Simulation summary

crystal & space group & functional & remark & energy of mixing from Nb2SbO7F and Ta2SbO7F in the Cmmm structure [meV/atom] \\
\hline
NbTaSbO$_7$F & Amm2 & LDA & doubtful: the cell and its end members may not have kept one structure & -0.510 \\